DFT results

Task: estimate the DFT-HSE06 result for Mo2FeFrO8 (space group P-3).
Answer: calculated direct gap Eg^dir 3.98 eV and calculated energy gap including spin-orbit interaction 3.93 eV

Q: What does DFT-r2SCAN give for NiNbGe (space group Pnma)?
A: The density of states at the Fermi level is 0.55 per eV per atom.